{"compound": "stoiberite (V2Cu5O10)", "method": "r²SCAN+U", "magnetic moment [μB per formula unit]": 0.00}
{"compound": "TbH3", "space_group": "Fm-3m", "method": "r²SCAN", "remark": "4f moments left out", "magnetic moment [μB/formula unit]": 0.00}
{"compound": "CuGd3O6", "space_group": "P-1", "method": "r²SCAN", "net moment [μB/formula unit]": 0.00}
{"compound": "TaTl3S4", "space_group": "I-43m", "method": "r²SCAN", "magnetic moment [μB/formula unit]": 0.00}
{"compound": "GaPd2Si", "space_group": "Fm-3m", "method": "GGA-PBEsol", "net magnetic moment per f.u. [Bohr magnetons]": 0.00}
{"compound": "gamma′-Co3Ta", "method": "r²SCAN", "total spin moment per formula unit [μB]": 1.82}
{"compound": "Ba3Sc2O5Cl2", "space_group": "I4/mmm", "method": "r²SCAN0", "total spin moment [μB per formula unit]": 0.00}
{"compound": "Os2W12Nb2Ta2Hf", "space_group": "C2/m", "method": "r²SCAN", "magnetic moment [μB/formula unit]": 0.00}
{"compound": "WZr15Si16", "space_group": "Cm", "method": "r²SCAN", "magnetic moment [μB per formula unit]": 0.00}
{"compound": "MnAg3Se4", "space_group": "I-42m", "method": "HSE", "total magnetic moment [μB/formula unit]": 2.0}
{"compound": "SrSb2SeF", "space_group": "P21/m", "method": "r²SCAN+rVV10", "total spin moment [μB/formula unit]": 0.00}
{"compound": "Sb3AsS6", "space_group": "Pmc21", "method": "HSE06+D3", "net moment per formula unit [μB]": 0.00}
{"compound": "B20 osmium monosilicide", "method": "r²SCAN", "total magnetic moment per formula unit [μB]": 0.00}
{"compound": "AlPt12Cr3", "space_group": "P4/mmm", "method": "optB88-vdW", "net magnetic moment per f.u. [Bohr magnetons]": 7.75}
{"compound": "Sn3CoMn2", "space_group": "Cmmm", "method": "r²SCAN", "total magnetic moment per formula unit [μB]": 8.05}
{"compound": "Ta2CuLaO7Cl", "space_group": "P4/mmm", "method": "MS0", "total magnetic moment per formula unit [μB]": 0.00}